{"formula": "Cs₄KTl₃Br₈", "sg": "R3̄m", "xc": "HSE06", "computed energy gap [eV]": 4.23}
{"formula": "ZnAl₂SnAs₄", "sg": "I4̄2m", "xc": "r2SCAN", "mean atomic volume [Å³ per atom]": 24.0}
{"formula": "KCrSe₂", "sg": "R3̄m", "xc": "r2SCAN", "electron effective mass for density of states calculations [m_e]": 1.1, "conduction-band effective DOS at 300 K [cm^-3]": 2.8e+19, "energy of the next same-spin conduction band above the lowest conduction band [eV]": 0.76, "energy distance to the bottom of the conduction band of opposite spin [eV]": 0.74, "hole mass [m_e]": 1.8, "valence band DOS mass [m_e]": 2.1}
{"formula": "BeCdSn2P4", "sg": "I-4", "xc": "r2SCAN", "hole Fröhlich polaron binding energy [meV]": 8, "Fröhlich polaron binding energy Ep (electron) [meV]": 7}
{"formula": "SrGeIrO₆", "sg": "P3̄1c", "xc": "r2SCAN", "single-axis rms displacement u_rms (Sr, 298 K) [Å]": 0.087, "single-axis rms displacement u_rms (Ge, 298 K) [Å]": 0.070, "single-axis rms displacement u_rms (Ir, 298 K) [Å]": 0.065, "single-axis rms displacement u_rms (O, 298 K) [Å]": 0.086}
{"formula": "Rb2PtC2", "sg": "P-3m1", "xc": "r²SCAN shifted to the HSE06 gap with spin–orbit coupling", "n∞": 2.54, "optical dielectric constant": 6.47, "n(589 nm)": 3.26, "birefringence Δn at long wavelengths": 1.498, "birefringence Δn at 589 nm": 2.839, "E_onset (direct absorption, α = 1/μm) [eV]": 1.49}
{"formula": "C8H18N4O3", "sg": "C2/c", "xc": "r²SCAN+rVV10", "mean atomic volume [Å³ per atom]": 7.3}
{"formula": "Si₂N₃H", "sg": "Cmc2₁", "xc": "DD-RSH-CAM", "computed energy gap [eV]": 7.92}
{"formula": "HgSnS", "sg": "P3m1", "case": "n-type carriers", "xc": "r²SCAN with spin–orbit coupling", "remark": "The undoped crystal's own electrons and holes change the coefficient by 10 μV/K or more up to 10¹⁹ per cm³ at 600 K and up to 10¹⁹ at 900 K, and the second set's often at heavier doping and lower temperature too. Those values hang on the gap, and on giving electrons and holes the same relaxation time. r2SCAN usually makes a gap too narrow. HSE06 gives these bands a gap of 0.62 eV", "thermopower at 600 K for a doping level of 1e+18 cm⁻³ [μV K⁻¹]": -242, "thermopower at 600 K for a doping level of 1e+19 cm⁻³ [μV K⁻¹]": -355, "thermopower at 600 K for a doping level of 1e+20 cm⁻³ [μV K⁻¹]": -183, "thermopower at 600 K for a doping level of 1e+21 cm⁻³ [μV K⁻¹]": -70}
{"formula": "Zn₃In₂Se₆", "sg": "R3", "xc": "r²SCAN+rVV10 shifted to the HSE06 gap", "n∞": 2.56, "optical dielectric constant": 6.57, "n(589 nm)": 2.85, "birefringence Δn at long wavelengths": 0.012, "birefringence Δn at 589 nm": 0.059, "E_onset (direct absorption, α = 1/μm) [eV]": 1.97}
{"formula": "SrBiCuS3", "sg": "Cmcm", "xc": "r2SCAN", "electron effective mass m* [m_e]": 0.43}
{"formula": "crystalline Zr₃AlN₄ on top of a-ZrO₂", "xc": "r²SCAN with HSE06 band edges", "remark": "a learned potential made the glass; doubtful", "p-SBH [eV]": 2.709}
{"formula": "Ag₄HgGe₂S₇", "sg": "Cc", "case": "Hg-on-Ag antisite, 4a site, fractional coordinates 0.06, 0.28, 0.36, growth limit where the defect forms most readily", "xc": "r²SCAN with HSE06 band edges", "E_form (EF at midgap) [eV]": 0.01}
{"formula": "Ti₂VAg", "sg": "P4/mmm", "xc": "r2SCAN", "C11 [GPa]": 172, "C12 [GPa]": 64.1, "C13 [GPa]": 105, "C33 [GPa]": 131, "C44 [GPa]": 52.4, "C66 [GPa]": 31.6}
{"formula": "TaNb₂Te₅", "sg": "C2/m", "xc": "r²SCAN+rVV10", "E_form [eV atom⁻¹]": -0.50}
{"formula": "LiNdOSe", "sg": "P4/nmm", "xc": "r2SCAN", "energy offset between the first and second valence bands [eV]": 0.00}
{"formula": "Ba2Mg4Sn3Sb", "sg": "P-4m2", "xc": "r2SCAN", "interband contribution to ε2 at 3 eV": 19, "interband contribution to ε2 at 5 eV": 5.2}
{"formula": "Y₂HfN₃", "sg": "P3̄m1", "case": "Ta-for-Hf substitution, 1 of 4 replaced", "xc": "HSE06", "substitutional energy [eV]": 1.85}
{"formula": "YRuGeSi", "sg": "P2₁/m", "xc": "r2SCAN", "avg. Bader vol. (Y) [Å3]": 15.9, "avg. Bader vol. (Ru) [Å3]": 20.6, "avg. Bader vol. (Ge) [Å3]": 24.1, "avg. Bader vol. (Si) [Å3]": 12.4}
{"formula": "kesterite Cu2ZnGeS4", "sg": "I-4", "case": "Cu vacancy, site 2c at 0 0.5 0.25, in the growth that favours it most", "xc": "r²SCAN with HSE06 band edges", "defect formation energy ΔHD,q (q = 0, EF = EV) [eV]": 0.85, "defect formation energy ΔHD,q (q = -1, EF = EV) [eV]": 0.93}
{"formula": "Pb₃AtBr₅", "sg": "C2/m", "xc": "r²SCAN+rVV10", "E_hull [meV atom⁻¹]": 74, "theoretical density [g/cm³]": 5.80, "spin-orbit-corrected formation energy per atom [eV atom⁻¹]": -0.798}
{"formula": "Mn3Pd4Pt", "sg": "Cmmm", "xc": "r2SCAN", "C11 [GPa]": 216, "C12 [GPa]": 144, "C13 [GPa]": 131, "C22 [GPa]": 215, "C23 [GPa]": 115, "C33 [GPa]": 209}
{"formula": "wurtzite BeO", "sg": "P63mc", "case": "Li on Be's site", "xc": "DD-RSH-CAM", "remark": "further charges may be stable", "zero-phonon transition energy for electron capture by the q = 0 defect [eV]": 9.29, "lattice reorganization energy λ (e⁻ capture, initial q = 0) [eV]": 1.79, "⟨ħω⟩ (e⁻ capture, initial q = 0) [meV]": 105, "S (Huang–Rhys, lower bound) for e⁻ capture at q = 0": 17.1, "classical electron capture barrier ΔEb (initial charge 0) [eV]": 7.86, "photoluminescence peak energy for radiative recombination of a conduction-band electron with the defect in charge state 0 [eV]": 7.50}
{"formula": "KLi2MnBr6", "sg": "P-1", "xc": "r²SCAN+U+rVV10", "E_form [eV atom⁻¹]": -1.42}
{"formula": "KAgPaSe₄", "sg": "P2₁/m", "xc": "r²SCAN+rVV10", "E_form [eV atom⁻¹]": -1.12}
{"formula": "Rh3Ag2Sb", "sg": "P-3m1", "case": "+2.4% biaxial strain in the (0001) plane, other dimensions held", "xc": "PET-OMAD-S (machine-learned potential)", "ΔE vs. the undeformed cell [meV atom⁻¹]": 21.20, "direction-averaged in-plane stress σip (positive for tension) [GPa]": 8.601}
{"formula": "K₂BaPa₂O₇", "sg": "I4/mmm", "xc": "HSE06", "computed energy gap [eV]": 5.03}
{"formula": "C₁₄H₁₀CdN₆S₂", "sg": "P1̄", "case": "holes in the valence band", "xc": "r²SCAN with spin–orbit coupling", "thermopower at 600 K for a doping level of 1e+18 cm⁻³ [μV K⁻¹]": 698, "thermopower at 600 K for a doping level of 1e+19 cm⁻³ [μV K⁻¹]": 500, "thermopower at 600 K for a doping level of 1e+20 cm⁻³ [μV K⁻¹]": 305, "thermopower at 600 K for a doping level of 1e+21 cm⁻³ [μV K⁻¹]": 128}
{"formula": "Pb₂AlNbO₆", "sg": "I4/m", "xc": "HSE06", "mean atomic volume [Å³ per atom]": 12.0}
{"formula": "Li₂Pb₂S₃", "sg": "C2/m", "xc": "r²SCAN+rVV10", "E_form [eV atom⁻¹]": -0.99}
{"formula": "Cs2Pa3UO12", "sg": "R-3m", "xc": "r2SCAN", "total ms (with SOC) [μB per formula unit]": 0.57}
{"formula": "YScGa2", "sg": "Amm2", "xc": "r2SCAN", "yttrium electric field gradient (Vzz) [×10²¹ V/m²]": 2.33, "Y quadrupolar asymmetry parameter ηQ": 0.10, "scandium electric field gradient (Vzz) [×10²¹ V/m²]": 0.44, "Sc quadrupolar asymmetry parameter ηQ": 0.47, "Sc quadrupolar coupling constant CQ (absolute value) [MHz]": 2.33, "highest-frequency Sc NQR line [MHz]": 0.489}